According to r2SCAN+rVV10 shifted to the HSE06 gap, ordered CuI0.5Cl1.5 (No. 6) has a calculated onset above band gap of 0.05 eV, an onset of direct absorption at 10 per μm of 1.84 eV and an efficiency of an ideal solar cell 0.5 μm thick by direct absorption of 30.6 %.

At the DFT-r2SCAN level, L12 VRh3 shows an electron phonon coupling lambda of 0.29, a three lowest branches share of lambda of 27 %, a superconducting temperature of 0.00 K, a superconducting temperature anisotropic of 0.00 K, a Sommerfeld coefficient with phonon enhancement of 6.1 mJ/(K² mol of formula units) and a states of both spins at Fermi level of 0.50 per eV per atom.

According to r2SCAN+U and HSE06, TiV3O8 (No. 9) (remark: signs depend on the cell's orientation) has a piezoelectric strain coefficient (d11) of 3.0 pC/N, a piezoelectric strain coefficient (d12) of -2.2 pC/N, a piezoelectric strain coefficient (d13) of -1.1 pC/N, a piezoelectric strain coefficient (d15) of -0.9 pC/N, a piezoelectric strain coefficient (d24) of 1.5 pC/N and a piezoelectric strain coefficient (d26) of 0.7 pC/N.

According to r2SCAN+SOC, C8H15NO6 (No. 1) has a r2SCAN gap with the coupling of 3.84 eV.

At the MACE-MPA-0 (machine-learned potential) level, Ti2Rh2CoNi3 (Fmmm) shows a bulk modulus of 202 GPa.

According to r2SCAN+U, NaLi2CrF6 (R3) has an energy above hull of 23 meV/atom and a density of 3.13 g/cm³.

At the N12 level, ScCuS2 (R-3m) shows a lowest optical phonon at the zone centre (negative if imaginary) of 69.45 cm⁻¹.

According to DFT-r2SCAN, Hf4Ru5Ga (No. 123) has a plasma frequency of 4.04 eV, a rms Fermi velocity of 7.26 ×10⁵ m/s, a resistivity times mean free path of 22.9 ×10⁻¹⁶ Ω m², a lowest plasma frequency of 3.12 eV, a highest plasma frequency of 4.43 eV and a resistivity times mean free path along best axis of 19.5 ×10⁻¹⁶ Ω m².

At the DFT-r2SCAN level, Co2PdPt (No. 65) shows a states at the Fermi level per eV per atom of its element (Co 3d) of 0.96, a states at the Fermi level per eV per atom of its element (Pd 4d) of 0.27 and a states at the Fermi level per eV per atom of its element (Pt 5d) of 0.32.

According to r2SCAN+rVV10, Rb2PbPaSe4 (No. 10) has a cohesive energy of 4.19 eV/atom, a density of 5.94 g/cm³ and a formation energy with spin-orbit coupling of -1.359 eV/atom.

At the MACE-MPA-0 (machine-learned potential) level, BaSrGa6Al2 (No. 31) (2/2 superlattice) shows a formation energy of -0.39 eV/atom.

At the DFT-r2SCAN level, Rh4PdBe5 (P4/mmm) shows an interband ε2 (3 eV) of 11 and an interband ε2 (5 eV) of 6.4.

At the r2SCAN+U level, W(PO4)F (C2/c) shows an electron effective mass of 3.80 m_e.

At the DFT-r2SCAN level, Sr2Fe3O3S2 (No. 55) shows a rms displacement at 298 K (O, a) of 0.091 Å, a rms displacement at 298 K (O, b) of 0.100 Å, a rms displacement at 298 K (O, c) of 0.079 Å, a rms displacement at 298 K (S, a) of 0.096 Å, a rms displacement at 298 K (S, b) of 0.094 Å and a rms displacement at 298 K (S, c) of 0.082 Å.

At the DFT-r2SCAN level, ordered Hf0.5Zr0.5O2 (No. 88) shows an electron Frohlich coupling of 2.86, an electron polaron binding of 187 meV, an electron polaron mass of 1.8 m_e and a mean longitudinal polar phonon of 63 meV.

According to r2SCAN+rVV10, BaAl2S4 (Cccm) has an energy above hull of 0.0 meV/atom, a cohesive energy of 4.88 eV/atom and a density of 3.00 g/cm³.